First-principles data

With DFT-r2SCAN, we obtain for LaY2Mg3Ir2Pd in Amm2 a bulk modulus of 86 GPa.